formula & symmetry & method & effective mass of electrons [m_e] \\
\hline
orthorhombic ReO$_2$ & - & r2SCAN meta-GGA & 1.30 \\
LiThPdIn & F-43m & r2SCAN meta-GGA & 0.42 \\
monoclinic KHgAuSe$_2$ & P2/c, monoclinic & r2SCAN+rVV10 & 0.52 \\
trigonal TbCrTeO$_6$ & P$\bar{3}$1c, trigonal & r2SCAN+U & 0.94 \\